Calculated properties

With DFT-r2SCAN, we obtain for scheelite hafnium germanate a lattice thermal conductivity along a at 600 K by the Boltzmann equation in r2SCAN of 6.83 W/(m K), a lattice thermal conductivity along b at 600 K by the Boltzmann equation in r2SCAN of 6.83 W/(m K), a lattice thermal conductivity along c at 600 K by the Boltzmann equation in r2SCAN of 5.06 W/(m K), a free path beyond which half of the heat is carried at 600 K by the Boltzmann equation in r2SCAN of 24.5 nm, a mean lattice thermal conductivity with one isotope of each element at 600 K by the Boltzmann equation in r2SCAN of 6.27 W/(m K) and a share of the heat-carrying phonons' scattering that is by four-phonon collisions at 600 K by the Boltzmann equation in r2SCAN of 4.0 %.